Computed values

r²SCAN+rVV10 predicts that PdTi2Se6 [C2/m] has a wavelength at the reflectance minimum of 590 nm and a reflectivity at the dip of 36 %. DFT (r2SCAN) gives Ni2Cu3Ga8 [Cmmm] a wavelength at the reflectance minimum of 670 nm and a reflectivity at the dip of 52 %. DFT (r2SCAN) predicts that BaRhPdSn2 [I-4m2] has a wavelength at the reflectance minimum of 610 nm and a reflectivity at the dip of 37 %. r²SCAN+rVV10 gives BaCaSb4 [Pm] a wavelength at the reflectance minimum of 660 nm and a reflectivity at the dip of 45 %. r²SCAN+rVV10 predicts that Y4SiSbTe2 [P2/m] has a wavelength at the reflectance minimum of 440 nm and a reflectivity at the dip of 31 %. DFT (r2SCAN) predicts that ScMgTi2N [P4/mmm] has a wavelength at the reflectance minimum of 460 nm and a reflectivity at the dip of 44 %. DFT (r2SCAN) gives Mg3Bi [I4/mmm] a wavelength at the reflectance minimum of 420 nm and a reflectivity at the dip of 63 %. r²SCAN+rVV10 predicts that Sr2LaYS4 [P2/m] has a wavelength at the reflectance minimum of 470 nm and a reflectivity at the dip of 6 %. DFT (r2SCAN) gives ScCu2In [P63/mmc] a wavelength at the reflectance minimum of 430 nm and a reflectivity at the dip of 48 %. DFT (r2SCAN) predicts that CaZr2N3 [Immm] has a wavelength at the reflectance minimum of 620 nm and a reflectivity at the dip of 19 %. DFT (r2SCAN) gives Ba2In4Ga3Ge [P-4m2] a wavelength at the reflectance minimum of 660 nm and a reflectivity at the dip of 58 %. DFT (r2SCAN) gives Ba2PdGe [Amm2] a wavelength at the reflectance minimum of 660 nm and a reflectivity at the dip of 39 %. DFT (r2SCAN) predicts that ScAg6Al6 [Immm] has a wavelength at the reflectance minimum of 520 nm and a reflectivity at the dip of 61 %. DFT (r2SCAN) predicts that Sc3Zn7Ga4 [C2/m] has a wavelength at the reflectance minimum of 400 nm and a reflectivity at the dip of 54 %. r²SCAN+rVV10 predicts that La8P3NTe4 [R-3m] has a wavelength at the reflectance minimum of 740 nm and a reflectivity at the dip of 13 %. DFT (r2SCAN) gives La2ScAg2 [P4/mbm] a wavelength at the reflectance minimum of 430 nm and a reflectivity at the dip of 42 %.